First-principles data

formula  symmetry  method  result
Cd3BiAs  Cmme  DFT (LDA)  cell volume V (20 atoms) 527.8 Å³; volume per atom 26.39 Å³
Fe2CoZnN  P4/mmm  DFT-r2SCAN  cell volume 53.70 Å³; number of atoms in the cell 5
hexagonal Ba$_{5}$Mg$_{18}$Si$_{13}$  P-62m  DFT-r2SCAN  conventional cell volume 819.0 Å³; number of atoms in the cell 36; volume per atom 22.75 Å³
RbK2AgO2  Pnnm  DFT-r2SCAN  unit cell volume (Z = 2) 279.7 Å³